Ca₇Sb₃N₂ [Cmmm, orthorhombic] / r²SCAN / antimony 5s occupation number per atom 1.8 / occupied Sb 5s band center relative to the Fermi level -8.49 eV / antimony 5p occupation number per atom 4.7 / occupied Sb 5p band center relative to the Fermi level -1.60 eV / nitrogen 2p occupation number per atom 4.9 / occupied N 2p band center relative to the Fermi level -1.46 eV
ScV2Pt9 [P4/mmm] / r²SCAN / scandium 3d occupation number per atom 1.8 / occupied Sc 3d band center relative to the Fermi level -3.32 eV / vanadium 3d occupation number per atom 3.7 / occupied V 3d band center relative to the Fermi level -2.20 eV / platinum 5d occupation number per atom 8.9 / occupied Pt 5d band center relative to the Fermi level -3.73 eV
Pt-Sn-Bi compound Pt₂SnBi₃ [Pm, monoclinic] / r²SCAN+rVV10 / bismuth 6s occupation number per atom 1.8 / occupied Bi 6s band center relative to the Fermi level -11.11 eV / bismuth 6p occupation number per atom 3.1 / occupied Bi 6p band center relative to the Fermi level -3.14 eV
lithium silver tin chloride LiAgSnCl₆ [P3̄1c, trigonal] / r²SCAN / silver 4d occupation number per atom 9.9 / band center ε_4d − E_VBM of occupied Ag states -1.46 eV / tin 5s occupation number per atom 1.1 / band center ε_5s − E_VBM of occupied Sn states -8.42 eV / tin 5p occupation number per atom 1.7 / chlorine 3p occupation number per atom 5.5
barium silver scandium telluride BaAgScTe₃ [Cmcm, orthorhombic] / r²SCAN+rVV10 / silver 4d occupation number per atom 9.9 / band center ε_4d − E_VBM of occupied Ag states -4.68 eV / barium 5p occupation number per atom 6.0 / band center ε_5p − E_VBM of occupied Ba states -13.77 eV / scandium 3d occupation number per atom 1.7 / band center ε_3d − E_VBM of occupied Sc states -2.47 eV
Rb4Au7Sn2 [R-3m] / r²SCAN / tin 5p occupation number per atom 3.1 / occupied Sn 5p band center relative to the Fermi level -2.87 eV
gadolinium niobium oxide Gd₃NbO₇ [P1̄, triclinic] / r²SCAN / oxygen 2p occupation number per atom 4.9 / band center ε_2p − E_VBM of occupied O states -2.09 eV
Ba-Pd-Ga compound Ba₂PdGa₁₀ [I4/mmm, tetragonal] / r²SCAN / barium 5p occupation number per atom 5.9 / occupied Ba 5p band center relative to the Fermi level -13.55 eV / palladium 4d occupation number per atom 9.2 / occupied Pd 4d band center relative to the Fermi level -3.66 eV / gallium 4s occupation number per atom 1.1 / occupied Ga 4s band center relative to the Fermi level -6.38 eV